Computed values

V3Mo2Al (P4/mmm, tetragonal) / DFT (r2SCAN) / volume: 14.5 Å^3/atom